AuBa8N8O16Ta7 in P4mm, tetragonal
functional: r²SCAN
total magnetic moment: 0.00 μB per formula unit

Cr2ZnGe in I4/mcm
functional: r²SCAN
magnetic moment: 0.00 μB/formula unit

Ta-W-Mo compound Ta2W3Mo4 in P-3m1, trigonal
functional: r²SCAN
magnetic moment: 0.00 μB per formula unit

indium tin chromium fluoride (InSnCrF6) in P3, trigonal
functional: DD-r2SCANH
remark: another spin order may be lower
net magnetic moment: 3.00 μB/formula unit

Sc-Mn-Pb compound ScMnPb in P6_3/mmc, hexagonal
functional: GGA-PBEsol
remark: another spin order may be lower
net magnetic moment: 2.64 μB/formula unit

sodium lithium gallium iodide (Na2LiGa3I12) in P2_1/c, monoclinic
functional: r2SCAN+rVV10
net moment: 0.00 μB per formula unit

O12S3Sb2 in C2, monoclinic
functional: r2SCAN+rVV10
magnetic moment: 0.00 μB/formula unit

Y-Ti-Au compound YTiAu4 in P4/mmm, tetragonal
functional: r²SCAN
net moment per formula unit: 0.00 μB

CsFe4KMnO9 in Cmcm, orthorhombic
functional: r2SCANh
magnetic moment: 0.00 μB per formula unit

Ti3Te4 in R-3m
functional: LDA
remark: other calculations of this phase find no net moment
total magnetic moment: 2.15 μB per formula unit

Ca2MgNpN4 in I4/mmm
functional: r²SCAN
magnetic moment per formula unit: 0.00 μB

barium ruthenium iron selenide (BaRuFeSe6) in P312, trigonal
functional: PBEsol+SOC
remark: another spin order may be lower
net magnetic moment: 1.37 μB per formula unit

Hf-Fe-Pd compound HfFePd6 in P4/mmm, tetragonal
functional: rMS-RPBEl
net magnetic moment: 4.55 μB per formula unit

sodium manganese telluride (Na6MnTe4) in P6_3mc, hexagonal
functional: r²SCAN
net magnetic moment: 0.00 μB/formula unit

scandium molybdenum silicide (Sc2Mo3Si3) in I4/m, tetragonal
functional: r2SCAN+rVV10
net moment: 0.00 μB/formula unit

BSi6V10 in P-31m, trigonal
functional: GGA-PBE
magnetic moment: 0.00 μB per formula unit

Sc-Pd-Bi compound Sc2Pd5Bi3 in C2/m, monoclinic
functional: r2SCAN+rVV10
magnetic moment: 0.00 μB per formula unit

GeS5Sc2 in Imm2, orthorhombic
functional: r2SCAN+rVV10
net moment: 0.00 μB/formula unit

Li3Sb(OH)6F2 in R-3m
functional: r2SCAN+rVV10
net magnetic moment per formula unit: 0.00 μB

iron rhodium germanide (FeRhGe) in P-62m, hexagonal
functional: BLYP
magnetic moment: 2.77 μB per formula unit

Hf-Co-Cu compound HfCoCu in Cmcm, orthorhombic
functional: r²SCAN
net magnetic moment: 0.00 μB/formula unit

AsCV3 in Cmcm, orthorhombic
functional: r²SCAN
net moment: 0.00 μB per formula unit

B2 TiZn
functional: r²SCAN
magnetic moment: 0.00 μB/formula unit

yttrium aluminum carbide (YAl4C4) in P-3m1, trigonal
functional: r²SCAN
net magnetic moment per formula unit: 0.00 μB

calcium cobalt phosphide (CaCo2P2) in I4/mmm, tetragonal
functional: PBEsol+SOC
total magnetic moment per formula unit: 1.17 μB

Pd6As in P4/mmm
functional: r²SCAN
net moment: 0.00 μB/formula unit

Fe-Pd-Pt compound FePd4Pt4 in C2/m, monoclinic
functional: HSE06
remark: another spin order may be lower
net moment: 6.75 μB/formula unit

beryllium aluminum fluoride (Be2AlF7) in R-3m, rhombohedral
functional: r²SCAN
net moment: 0.00 μB per formula unit

B2CPd2Sr in I4/mmm, tetragonal
functional: r²SCAN
magnetic moment per formula unit: 0.00 μB

P2Si7Zn in R3m, rhombohedral
functional: HSE06
total spin moment: 0.00 μB per formula unit

CrGeNa2O5 in P2_12_12, orthorhombic
functional: PBE+U
remark: another spin order may be lower
net moment per formula unit: 2.00 μB

Cu2Fe2O5S2Sr3 in I4/mmm, tetragonal
functional: OFR2
remark: other calculations of this phase find no net moment
net moment per formula unit: 8.39 μB